Simulation summary

PBE0 run on β-Ga₂O₃, Fe(Ga)–Zr(Ga) complex finished: transition level above valence band (+1/0) = 3.59 eV